Simulation summary

Formula & Symmetry & Theory & Result \\
\hline
hexagonal Ba2 Ge3 Zn1 & P6₃/mmc, No. 194 & DFT (r2SCAN) & nearest-neighbour Zn–Ge distance 2.52 Å; NN Ge–Ge separation 2.67 Å; nearest-neighbour Ba–Ge distance 3.31 Å \\
monoclinic C₁₅H₁₅BrO₃ & P2₁, No. 4 & r2SCAN+rVV10 & nearest-neighbour C–H distance 1.08 Å; nearest-neighbour C–O distance 1.21 Å; NN C–C separation 1.33 Å; nearest-neighbour C–Br distance 1.90 Å \\
hexagonal As2 Cu1 K5 & P6₃/mmc, No. 194 & r2SCAN+rVV10 & nearest-neighbour Cu–As distance 2.30 Å; nearest-neighbour K–Cu distance 3.28 Å; nearest-neighbour K–As distance 3.29 Å \\
tetragonal C1 La2 Ni1 Pd1 & P4/mmm, No. 123 & DFT (r2SCAN) & nearest-neighbour Ni–C distance 1.81 Å; nearest-neighbour La–C distance 2.66 Å; nearest-neighbour La–Pd distance 3.22 Å \\
monoclinic Ba4 N4 Pa1 & C2/m, No. 12 & r2SCAN+rVV10 & nearest-neighbour Pa–N distance 2.21 Å; nearest-neighbour Ba–N distance 2.56 Å \\
orthorhombic Cl2 O2 Pu1 & Pnma, No. 62 & r2SCAN+U & nearest-neighbour Pu–O distance 1.71 Å; nearest-neighbour Pu–Cl distance 2.74 Å \\
tetragonal Cd4 F6 O1 & P4₂/nmc, No. 137 & DFT (r2SCAN) & nearest-neighbour Cd–O distance 2.17 Å; nearest-neighbour Cd–F distance 2.24 Å \\
orthorhombic C1 Co2 P1 Y1 & Cmcm, No. 63 & DFT (r2SCAN) & nearest-neighbour Co–C distance 1.77 Å; nearest-neighbour Co–P distance 2.28 Å; nearest-neighbour Y–C distance 2.51 Å \\
triclinic cadmium arsenate & P1̄, No. 2 & DFT (r2SCAN) & nearest-neighbour As–O distance 1.69 Å; nearest-neighbour Cd–O distance 2.17 Å \\
KFe(SeO4)2 & C2/m & r2SCAN+U & nearest-neighbour Se–O distance 1.61 Å; nearest-neighbour Fe–O distance 1.97 Å; nearest-neighbour K–O distance 2.82 Å \\
RuOClF & Imm2 & r2SCAN+rVV10 & nearest-neighbour Ru–O distance 1.83 Å; nearest-neighbour Ru–F distance 2.11 Å; nearest-neighbour Ru–Cl distance 2.30 Å \\
trigonal O6 Si1 Te1 Zn1 & P3̄1c, No. 163 & DFT (r2SCAN) & nearest-neighbour Si–O distance 1.79 Å; nearest-neighbour Te–O distance 1.92 Å; nearest-neighbour Zn–O distance 2.15 Å \\
orthorhombic F4 O1 Se1 Tl2 & Cmcm, No. 63 & r2SCAN+rVV10 & nearest-neighbour Se–O distance 1.62 Å; nearest-neighbour Se–F distance 1.99 Å; nearest-neighbour Tl–F distance 2.70 Å \\
trigonal Pt2 Se3 Tl1 & P3̄m1, No. 164 & DFT (r2SCAN) & nearest-neighbour Pt–Se distance 2.48 Å; nearest-neighbour Tl–Pt distance 2.99 Å \\
hexagonal C2 Ge1 Nb4 P1 & P6̄m2, No. 187 & DFT (r2SCAN) & nearest-neighbour Nb–C distance 2.21 Å; nearest-neighbour Nb–P distance 2.57 Å; nearest-neighbour Nb–Ge distance 2.71 Å \\
Pt3Cu5 & Cmmm & DFT (r2SCAN) & nearest-neighbour Pt–Cu distance 2.57 Å; NN Cu–Cu separation 2.62 Å \\
cubic As1 Au1 Mg1 & F4̄3m, No. 216 & DFT (r2SCAN) & nearest-neighbour Au–As distance 2.69 Å; nearest-neighbour Mg–Au distance 2.69 Å \\
rhombohedral C2 Cu1 K1 O6 & R3̄, No. 148 & DFT (r2SCAN) & nearest-neighbour C–O distance 1.28 Å; nearest-neighbour Cu–O distance 1.99 Å; nearest-neighbour K–O distance 2.69 Å \\
triclinic Au3 Ge1 Mg1 & P1̄, No. 2 & DFT (r2SCAN) & nearest-neighbour Au–Ge distance 2.65 Å; NN Au–Au separation 2.80 Å; nearest-neighbour Mg–Au distance 2.83 Å \\
Mg2Rh5AuB2 & P4/mbm & DFT (r2SCAN) & nearest-neighbour Rh–B distance 2.11 Å; nearest-neighbour Mg–B distance 2.68 Å; nearest-neighbour Rh–Au distance 2.70 Å \\
TlFeTiS3 & P-1 & DFT (r2SCAN) & nearest-neighbour Fe–S distance 2.26 Å; nearest-neighbour Ti–S distance 2.40 Å; nearest-neighbour Tl–S distance 3.08 Å \\
triclinic Cu1 Lu2 O14 Po2 S2 & P1̄, No. 2 & r2SCAN+U & nearest-neighbour S–O distance 1.47 Å; nearest-neighbour Cu–O distance 1.95 Å; nearest-neighbour Po–O distance 1.99 Å; nearest-neighbour Lu–O distance 2.18 Å \\
tetragonal Cu2 Pt1 Zn5 & I4/mmm, No. 139 & DFT (r2SCAN) & nearest-neighbour Cu–Zn distance 2.55 Å; nearest-neighbour Pt–Zn distance 2.68 Å; NN Zn–Zn separation 2.68 Å \\
tetragonal Ag1 B1 Hg2 Se4 & I4̄, No. 82 & r2SCAN+rVV10 & nearest-neighbour B–Se distance 2.07 Å; nearest-neighbour Ag–Se distance 2.60 Å; nearest-neighbour Hg–Se distance 2.66 Å \\